Computed values

When B2 HfPt is calculated with r2SCAN, the shear modulus is 36.5 GPa, the Young's modulus is 103 GPa, the Poisson ratio is 0.41, the density is 17 g/cm³, the hydrostatic bulk modulus is 193 GPa and the universal anisotropy index is 0.59.

When Sc3PtAu2 (space group P4/mmm) is calculated with HSE06, the elastic constant C44 is 54.59 GPa, the Poisson's ratio (Hill average) is 0.304, the longitudinal speed of sound in a polycrystal is 4.308 km/s, the transverse speed of sound in a polycrystal is 2.284 km/s and the elastic Debye temperature is 285.3 K.

When La3CS2 (space group Fddd) is calculated with r2SCAN, the resistivity times mean free path along worst axis is 35.3 ×10⁻¹⁶ Ω m².

We ran PET-OMat-S+D3(BJ) (machine-learned potential) on F (space group I4/m) (under 4 GPa) and found that its volume is 13 Å³ per atom.

We ran CHGNet 0.3.0 (machine-learned potential) on In2Al3N5 (space group R3m) (at 10 GPa) and found that its volume is 12 Å³ per atom.

When K2CuIn3Se6 (space group C2/c) is calculated with LDA, the energy of formation is -0.7 eV per atom.

We ran r2SCAN on galena (PbS) and found that its isotropic shear modulus is 32.1 GPa, its isotropic Young's modulus is 81.3 GPa, its isotropic Poisson's ratio is 0.265, its elastic constant C11 is 138 GPa, its elastic constant C12 is 17.5 GPa and its elastic constant C13 is 17.5 GPa. In the lab, it shows a shear modulus of 34.3 GPa (treated as isotropic solid), a Young's modulus of 70.2 GPa (300 K, ultrasonic pulse-echo), a Poisson's ratio of 0.28 (300 K, ultrasonic pulse-echo), a C11 of 124 GPa and a C12 of 29.8 GPa (cubic).

When CaB2S4 (space group Pbcn) (300 K) is calculated with r2SCAN, the cubic forces at classical thermal displacements percent of harmonic is 16.

We ran r2SCAN on Ca(NH2)2 (space group P2_1/c) and found that its bulk modulus is 37 GPa.

When KNbWO6 (space group Ima2) is calculated with r2SCAN, the energy above hull is 0.0 meV/atom, the cohesive energy is 6.19 eV/atom, the density is 4.81 g/cm³ and the formation energy with spin-orbit coupling is -2.593 eV/atom.

When ordered In0.5Al0.5P0.5As0.5 (space group Pmm2) is calculated with r2SCAN, the energy of formation is -0.5 eV per atom.

When Ca2Rh2Zn (space group Immm) is calculated with r2SCAN, the bulk modulus is 82 GPa.